We ran AM05 on TiSi3O8 (P-4) and found that its cell volume (Z = 1) is 213.8 Å³.
When GaBP2 (P-4m2) is calculated with PBEsol+D3(BJ), the volume of the conventional unit cell is 61.51 Å³ and the number of formula units Z is 1.
We ran optB88-vdW on GaNiTlF6 (P312) and found that its unit cell volume (9 atoms) is 142.3 Å³.
When Pt4Mo (I4/m) is calculated with MEAM (force field), the unit cell volume is 149.0 Å³, the number of formula units Z is 2 and the volume per atom is 14.90 Å³.